Q: What does PET-MAD, by thermodynamic integration give for Zr$_{3}$Nb$_{2}$Si$_{4}$ (P4$_{1}$2$_{1}$2, tetragonal)?
A: The melting temperature from a universal interatomic potential is 2491 K, the heat of fusion by a universal potential is 444.6 kJ/mol and the solid-to-liquid volume change predicted by a foundation-model potential is 7.2 %.

Task: estimate the PET-MAD, by thermodynamic integration result for ScPtSi (Pnma, orthorhombic).
Answer: melting temperature from a universal interatomic potential 2045 K, heat of fusion by a universal potential 113.1 kJ/mol and solid-to-liquid volume change predicted by a foundation-model potential 8.9 %

Q: What does PET-MAD, by thermodynamic integration give for In$_{2}$WO$_{6}$ (Pbcn, orthorhombic)?
A: The melting temperature from a universal interatomic potential is 1523 K, the heat of fusion by a universal potential is 112.5 kJ/mol and the solid-to-liquid volume change predicted by a foundation-model potential is 15.6 %.

Task: estimate the PET-MAD, by thermodynamic integration result for TaWB$_{3}$ (Cmcm, orthorhombic).
Answer: melting temperature from a universal interatomic potential 2578 K, heat of fusion by a universal potential 227.0 kJ/mol and solid-to-liquid volume change predicted by a foundation-model potential 9.5 %